Calculated properties

CaGe3S4 in Pm, under biaxial strain of -2.4% in the (010) plane by LDA (remark: doubtful: the cells may differ in a second way, such as a distortion that only some of them made, so their differences needn't come from the stated change) -> mean atomic volume 18.9 Å3/atom
Bi2PdHfO6 in P2_1/c by r2SCAN+rVV10 -> heat of formation -1.95 eV per atom
Ti3Sn7O20 in Cmmm by r2SCAN -> magnetization M 0.00 Bohr magnetons per atom
HfTeSe4 in P2/m by r2SCAN+rVV10 -> stiffness matrix element C44 41.0 GPa, stiffness matrix element C55 11.3 GPa, stiffness matrix element C66 9.6 GPa, stiffness matrix element C15 -0.3 GPa, stiffness matrix element C25 -4.8 GPa, stiffness matrix element C35 3.8 GPa
Fddd TiGe2(010) on Fm-3m SrO(100) by r2SCAN+rVV10 (remark: this method failed a lab check: work of separation) -> work of separation (WoS) 0.608 J/m²
skutterudite Co2Ge3S3 in R-3, F on S's site, site 18f at 0.02 0.84 0.83, in the growth that favours it most by r2SCAN with HSE06 band edges (remark: further charges may be stable) -> E_f(q = +1, EF = E_VBM) 1.17 eV, E_f(q = 0, EF = E_VBM) 2.07 eV, E_f(q = -1, EF = E_VBM) 3.10 eV, E_f(q = -3, EF = E_VBM) 5.97 eV
Ca2CdBi2 in Cmc2_1 by PBEsol -> lowest zone-center optical phonon frequency (negative if imaginary) 35.29 1/cm
Y3RhAu in P-1 by r2SCAN -> mean atomic volume 25.2 Å3/atom
AgAu7Ga2Sn2 in I4/mmm by r2SCAN -> electric field gradient Vzz at Ga -11.3 ×10²¹ V/m², EFG asymmetry parameter η at the Ga site 0.00, absolute value of eQV_zz/h at the gallium nucleus 46.8 MHz, position of the highest-frequency peak in the gallium NQR spectrum 23.4 MHz
ScIr4ZnGa2 in P4/mmm by r2SCAN -> nearest-neighbour Ir–Ga distance 2.61 angstrom, nearest-neighbour Ir–Zn distance 2.61 angstrom, nearest-neighbour Sc–Ir distance 2.68 angstrom
TiO glass (atomic ratio Ti:O = 33.3:66.7), Co(Ti) defect by HSE06 (remark: this method missed its lab check; a learned potential made the glass) -> standard deviation over sites of the vertical charge transition level above the VBM, charge -1 to 0 0.30 eV, standard deviation over sites of the vertical charge transition level above the VBM, charge -1 to -2 0.24 eV, standard deviation over sites of the vertical charge transition level above the VBM, charge -2 to -1 0.34 eV
PbMgCo2F8 in P2/m by r2SCAN+U -> m*_DOS (electrons) 43 mₑ, effective density of states for electrons at room temperature 7.1e+21 cm⁻³, splitting between the lowest CB and the next like-spin CB 0.00 eV, mh* 2.4 mₑ, density-of-states mass md* for holes 2.2 mₑ, NV (300 K) 8.1e+19 cm⁻³